DFT results

We ran r2SCAN+rVV10 on the Y2SiO5(11-1)/Pt(111) interface, which rearranged (remark: this method missed its lab check) and found that its static permittivity of the film's bulk crystal along the normal is 11.3 and its electronic permittivity of the film's bulk crystal along the normal is 3.33.